Computed values

Compound  Space group  System  Method  Remark  Result
Si6CGe5  Pm  neutral Si vacancy (site 2 of 6), 24-atom cell  GFN1-xTB (tight binding)  -  mean density of states in a window of roughly ±0.4 eV centred on EF 0.366 states/eV per atom
CaMg2Pd3  P4/mmm  -  r2SCAN  -  average Bader volume of Ca 13.2 Å^3; average Bader volume of Mg 5.7 Å^3; average Bader volume of Pd 26.9 Å^3
amorphous O71.43Ta28.57  -  interstitial iron atom (Fe_i), averaged over sites, EF = E_VBM, μ_Fe from bcc Fe  r2SCAN  the same calculation in HSE06 failed its lab check; a learned potential made the glass  formation energy for q = +4 -6.19 eV; formation energy for q = +3 -6.04 eV; formation energy for q = +2 -4.43 eV; formation energy for q = +1 -1.26 eV; formation energy for q = 0 2.40 eV
LaRhNi  Imma  -  PET-OMat-S (machine-learned potential)  -  K0 113 GPa